DFT results

Formula & Symmetry & Case & Functional & Remark & Result & observed \\
\hline
perovskite lanthanum rhodium oxide & - & r²SCAN-relaxed geometry & an optimally tuned hybrid with spin-orbit coupling & - & calculated least direct gap 1.41 eV & band gap 1.6 eV \\
Mg$_2$Pd$_8$Zn & P4/mmm & - & DFT-r2SCAN & - & unscreened plasma energy of free electrons 4.17 eV; least unscreened plasma energy over polarisations 4.12 eV; plasmonic quality −ε1/ε2 at 633 nm 0.28; sunlight absorbed by an opaque piece 35 %; daylight through a 10 nm film 26 %; width of hyperbolic range 0.00 eV & - \\
HfSnS$_3$ & Pnma & F-on-S substitution, growth environment most conducive to this defect, lattice site 4c (0.17, 0.25, 0.49) & r²SCAN+rVV10 with HSE06 band edges & - & formation energy with Fermi level at valence band top (charge +1) -0.17 eV; formation energy with Fermi level at valence band top (charge 0) 1.48 eV; formation energy with Fermi level at valence band top (charge -1) 3.58 eV & - \\
Ca$_2$PtSn$_3$ & Cm & - & DFT-r2SCAN & - & elastic constant (C11) 102 GPa; elastic constant (C12) 45.2 GPa; elastic constant (C13) 34.2 GPa; elastic constant (C22) 102 GPa; elastic constant (C23) 55.6 GPa; elastic constant (C33) 83.0 GPa & - \\
Mg$_3$CdS$_4$(210) surface & Pm$\bar{3}$m & - & r²SCAN+rVV10 & - & surface energy 0.84 J/m2 & - \\
MoS2 on Sb2Te2Se & - & - & r²SCAN+rVV10 & - & binding energy 16.0 meV/Å²; spacing 3.51 Å; interface dipole 0.108 eV & - \\
Na$_2$GaBSe$_4$ & I$\bar{4}$ & - & DFT-r2SCAN & - & energy above hull 39 meV/atom; cohesive energy 3.47 eV/atom; density 3.98 g/cm³ & - \\
Hf$_3$ZrCo & Cmmm & - & DFT-r2SCAN & - & volume 20.1 Å³/atom & - \\
MnRhGa & P6$_3$/mmc & - & DFT-r2SCAN & - & states at the Fermi level 0.39 per eV per atom & - \\
I4/mcm Hf2Si(101) on P63/mmc MoS2(0001) & - & - & r²SCAN+rVV10 & this method failed a lab check: work of separation & work of separation 1.14 J/m² & - \\
stannite Cu$_2$HgSiTe$_4$ & - & vacant Te site, at the defect's most favorable μ limit & r²SCAN+rVV10 with HSE06 band edges & - & formation energy with Fermi level at valence band top (charge -2) 3.21 eV & - \\
palladous sulfate (PdSO$_4$) & C2/c & (001) surface plane, half a plane of Pd termination above O & DFT-r2SCAN & - & outer atoms move out from slab middle (Pd) -1.41 Å & - \\